First-principles data

RhW in P4/mmm, #123 | PBEsol+DMFT | maximum PM-phase persistent d-shell moment 0.025 μ_B | max. instantaneous d moment 1.266 μ_B | quasiparticle mass enhancement 1.041
CaMg<sub>3</sub>O<sub>12</sub>Si<sub>4</sub> in C2, #5 | r2SCAN | main component V<sub>zz</sub> of the EFG tensor at Ca 4.63 ×10²¹ V/m² | (V<sub>xx</sub> − V<sub>yy</sub>)/V<sub>zz</sub> at the Ca site 0.89 | magnitude of the Ca quadrupole coupling constant 4.57 MHz | highest pure quadrupole resonance frequency of calcium 0.896 MHz
EuF<sub>6</sub>K<sub>2</sub> in Immm, #71, at T = 300 K | r2SCAN | frequency at which the normalised accumulated lattice thermal conductivity reaches 50% 45 cm^-1 | frequency at which the normalised accumulated lattice thermal conductivity reaches 90% 146 cm^-1
Bi<sub>2</sub>Br<sub>2</sub>SeTe in P3m1, #156 | r2SCAN+rVV10 | E_above_hull 9 meV/atom | cohesion energy 2.79 eV per atom | ρ 6.51 g/cm3 | heat of formation with spin-orbit effects included -0.497 eV per atom
Cs<sub>3</sub>KTe<sub>2</sub> in P-4m2, #115 | r2SCAN+rVV10 | electron density-of-states effective mass 0.33 m₀ | effective density of states at the conduction band edge at 300 K 4.8e+18 cm^-3 | energy offset of the second conduction band from the first 0.56 eV | m<sub>h</sub> 2.7 m₀ | DOS effective mass m*<sub>DOS</sub> (holes) 2.6 m₀ | valence band effective density of states N<sub>v</sub> at 300 K 1e+20 cm^-3
Ge<sub>3</sub>Rh<sub>2</sub>RuSc<sub>3</sub> in Amm2, #38 | r2SCAN | ε<sub>2</sub> at 3 eV excluding the intraband (Drude) term 19 | ε<sub>2</sub> at 5 eV excluding the intraband (Drude) term 8.2
Zr2RuGa3 in P63/mmc | r2SCAN+rVV10 | ρ 8.25 g/cm3 | formation energy ΔE<sub>cp</sub> relative to the most competing phases 25 meV/atom | cohesion energy 5.29 eV per atom | total density of states (TDOS) at E<sub>F</sub> 0.52 per eV per atom
Hf<sub>4</sub>NbZn<sub>5</sub> in P4/mmm, #123 | r2SCAN | theoretical E<sub>g</sub> 0.00 eV